First-principles data

stannite copper cadmium tin sulfide (space group I-42m) by r2SCAN meta-GGA → cell volume 339.1 Å³, number of formula units Z 2, volume per atom 21.19 Å³
tetragonal beryllium sulfate (BeSO4) (space group I-4) by DFT (PBEsol) → volume of the unit cell (12 atoms) 142.3 Å³, volume per atom 11.86 Å³
rhombohedral VP2S6 (space group R3) by PET-OMat-S+D3(BJ) (machine-learned potential) → volume of the conventional unit cell (hexagonal axes) 541.4 Å³, number of atoms in the cell 27
hexagonal BaPdP (space group P-6m2) by r2SCAN meta-GGA → unit cell volume 73.23 Å³, number of atoms in the cell 3
orthorhombic RhCdIn (space group Imma) by r2SCAN meta-GGA → volume of the conventional unit cell (Z = 4) 250.7 Å³
tetragonal AgMgZnAlTe4 (space group I-4) by r²SCAN+rVV10 → unit cell volume 487.2 Å³, number of atoms in the cell 16
rhombohedral MgHg2Zn2Te5 (space group R3m) by r2SCAN meta-GGA → unit cell volume (hexagonal axes) 1940 Å³, number of formula units Z 6
monoclinic ZrMoGa3 (space group C2/m) by DFT (PBEsol) → unit cell volume 647.2 Å³, number of atoms in the cell 40
zircon-type yttrium arsenate (space group I41/amd) by SCAN → volume of the conventional unit cell 313.2 Å³, number of formula units Z 4, volume per atom 13.05 Å³
cubic LiZrIrSi (space group F-43m) by TM → volume of the conventional unit cell 232.7 Å³, number of formula units Z 4
hexagonal SrGaSi (space group P-6m2) by OFR2 → cell volume V 69.87 Å³, number of atoms in the cell 3, volume per atom 23.29 Å³
PbCaF4 (space group R-3m) by DFT (PBE) → unit cell volume (hexagonal axes) 576.4 Å³, number of atoms in the cell 36
orthorhombic NaLi2Zr3Rh3Sn3 (space group Imm2) by HSE06 hybrid DFT → unit cell volume 406.9 Å³, number of formula units Z 2
ZrTiSi2 (space group Pmn21) by DFT (PBEsol) → unit cell volume 127.2 Å³, number of formula units Z 2
monoclinic Ba4ICl7 (space group Pm) by PET-OMAD-S (machine-learned potential) → unit cell volume 356.3 Å³, number of formula units Z 1, volume per atom 29.69 Å³
orthorhombic MgZnAg4Si2S8 (space group Amm2) by HSE06 hybrid DFT → unit cell volume 685.0 Å³, number of formula units Z 2